Crystal  Space group  System  Method  Remark  Result
chromium dinitride  P$\bar{6}$m2, #187  p-type transport  r2SCAN with spin–orbit coupling  The undoped crystal's own electrons and holes change the coefficient by 10 μV/K or more up to 10¹⁸ per cm³ at 600 K and up to 10¹⁹ at 900 K, and the second set's often at heavier doping and lower temperature too. Those values hang on the gap, and on giving electrons and holes the same relaxation time. r2SCAN usually makes a gap too narrow. HSE06 gives these bands a gap of 0.47 eV  Seebeck coefficient S at T = 300 K and doping concentration 1e+18 cm⁻³ 463 μV/K; Seebeck coefficient S at T = 300 K and doping concentration 1e+19 cm⁻³ 273 μV/K; Seebeck coefficient S at T = 300 K and doping concentration 1e+20 cm⁻³ 122 μV/K; Seebeck coefficient S at T = 300 K and doping concentration 1e+21 cm⁻³ 37 μV/K
AuCd3  P63cm  -  DFT-r2SCAN  -  ε$_2$^inter(0.5 eV) 56; ε$_2$^inter(0.75 eV) 32; ε$_2$^inter(1 eV) 17; ε$_2$^inter(1.25 eV) 21; ε$_2$^inter(1.5 eV) 42; ε$_2$^inter(2 eV) 36
Sr$_2$MnNpSe$_5$ (strontium manganese neptunium selenide)  Cmc2$_1$, #36  -  r2SCAN+rVV10  -  average Bader volume of Sr 19.6 Å³; average Bader volume of Mn 14.1 Å³; average Bader volume of Np 20.3 Å³; average Bader volume of Se 33.9 Å³
BeZnS2  P-4m2  -1.5% biaxial strain in the (001) plane  PBE0  -  theoretical E$_g$ 4.69 eV